Computed values

DFT-r2SCAN predicts that WMoPdSi3 [Amm2] has a unit cell volume of 169.0 Å³ and a number of atoms in the cell of 12.

DFT-PBEsol predicts that chalcopyrite CuAlSe2 [I-42d] has a unit cell volume of 341.4 Å³, a number of atoms in the cell of 16 and a volume per atom of 21.33 Å³.

DFT-PBEsol gives Hf2Nb5 [R-3m] a unit cell volume (hexagonal axes, Z = 3) of 388.2 Å³.

vdW-DF3-opt2 predicts that arsenic sulfoiodide [C2/m] has a unit cell volume (12 atoms) of 328.2 Å³.

r2SCAN+rVV10 gives V4CrMo [Cmmm] a unit cell volume of 158.2 Å³, a number of formula units Z of 2 and a volume per atom of 13.19 Å³.

DFT-r2SCAN predicts that wurtzite lanthanum mononitride [P63mc] has a unit cell volume (4 atoms) of 87.66 Å³.

r2SCAN+rVV10 gives K2MgBr4 [Pbam] a unit cell volume (14 atoms) of 432.9 Å³.

DFT-PBEsol predicts that CuNi2O4 [Fd-3m] has a unit cell volume of 527.6 Å³ and a number of atoms in the cell of 56.

r2SCAN+rVV10 predicts that Ca3SiI2 [P-3m1] has a unit cell volume of 203.5 Å³ and a number of atoms in the cell of 6.

TPSSh gives Pb4Sn2STe5 [P3m1] a unit cell volume of 388.5 Å³, a number of formula units Z of 1 and a volume per atom of 32.37 Å³.

DFT-HSE06 predicts that K2NiF4-type Ba2ZrO4 has a unit cell volume of 235.3 Å³, a number of atoms in the cell of 14 and a volume per atom of 16.81 Å³.

DFT-r2SCAN predicts that Zr2Zn2Al [I4/mmm] has a unit cell volume of 177.3 Å³ and a number of atoms in the cell of 10.

DFT-PBEsol gives Ba2CuPd3Zn4 [C222] a unit cell volume (Z = 2) of 402.1 Å³ and a volume per atom of 20.10 Å³.

DFT-r2SCAN gives Ba3MgNb2O9 [P-3m1] a unit cell volume of 205.8 Å³ and a number of formula units Z of 1.

r2SCAN+rVV10 gives Ga7AsN8 [Cmc21] a unit cell volume (64 atoms) of 764.2 Å³.

DFT-PBE gives Ni3Fe [Pmmn] a unit cell volume of 88.84 Å³ and a number of formula units Z of 2.